Q: What does r2SCAN with HSE06's shift give for melt-quenched amorphous Al₀.₇₉Si₀.₂₁O₁.₆₀₅ (remark: a learned potential made the glass)?
A: The calculated Tauc gap energy ET is 5.923 eV and the real part of the refractive index at 633 nm is 1.644.

Task: estimate the r2SCAN with HSE06's shift result for amorphous Al70Si19B11 oxynitride with 36% N (remark: a learned potential made the glass).
Answer: calculated Tauc gap energy ET 5.013 eV and real part of the refractive index at 633 nm 1.771